First-principles data

compound	symmetry	case	functional	remark	result
Fe2MnSb	Fm-3m	-	DFT (r2SCAN)	-	ε2 at 0.5 eV excluding the intraband (Drude) term 48; ε2 at 0.75 eV excluding the intraband (Drude) term 28; ε2 at 1 eV excluding the intraband (Drude) term 25; ε2 at 1.25 eV excluding the intraband (Drude) term 25; ε2 at 1.5 eV excluding the intraband (Drude) term 26; ε2 at 2 eV excluding the intraband (Drude) term 20
Ba2WO3F4	Cc	La on Ba's site, site 4a at 0 0.12 0	r2SCAN with HSE06 band edges	further charges may be stable	number of unpaired electrons in the +1 charge state 0.00; number of unpaired electrons in the 0 charge state 1
ZrNbAl2	Pnma	-	DFT (r2SCAN)	-	mean Bader basin volume V_Bader of Zr 16.4 Å^3; mean Bader basin volume V_Bader of Nb 20.2 Å^3; mean Bader basin volume V_Bader of Al 18.5 Å^3
Co2NiPt3	Cmmm	-	DFT (r2SCAN)	-	bulk resistivity times mean free path along the axis where the product is largest 10.5 ×10⁻¹⁶ Ω m²; spin polarization of the current 60 %